We ran DFT (LDA) on MgCu₂GeTe₄ (space group I4̄2m) and found that its unit cell volume (16 atoms) is 434.7 Å³.
We ran r²SCAN+SOC on Nb₄PdPt₃Ge₄ (space group Pm) and found that its cell volume V is 191.5 Å³ and its number of atoms in the cell is 12.
When MgSiN₂ (space group R3m) is calculated with DFT (LDA), the unit cell volume (hexagonal axes) is 127.9 Å³ and the number of formula units Z is 3.
We ran DFT-r2SCAN on Bi2B3O6(PO4) (space group P1) and found that its unit-cell volume is 198.9 Å³, its number of atoms in the cell is 16 and its volume per atom is 12.43 Å³.
When Ga₃Sc₅N₇P (space group P3m1) is calculated with DFT-r2SCAN, the conventional cell volume (Z = 1) is 229.2 Å³.
When BaPb2Te3 (space group P-3m1) is calculated with DFT-HSE06, the cell volume V is 450.0 Å³, the number of formula units Z is 2 and the volume per atom is 37.50 Å³.
When GaBiS2 (space group P-1) is calculated with DFT-PBEsol, the cell volume V (Z = 2) is 177.6 Å³.
We ran r²SCAN+rVV10 on GeSb₂Se₄ (space group R3m) and found that its conventional cell volume (hexagonal axes) is 544.5 Å³ and its number of atoms in the cell is 21.
We ran MS1 on RuRhAl₂ (space group Fm3̄m) and found that its cell volume V (Z = 4) is 210.8 Å³.
When Cd₃Hg₂Se₅ (space group I4̄m2) is calculated with DFT-HSE06, the unit cell volume is 583.7 Å³, the number of atoms in the cell is 20 and the volume per atom is 29.18 Å³.
We ran optB88-vdW on ScAuPd (space group P4/mmm) and found that its unit cell volume (Z = 2) is 106.6 Å³.
When zinc blende SiGe is calculated with CHGNet 0.3.0 (machine-learned potential), the cell volume is 177.0 Å³ and the number of formula units Z is 4.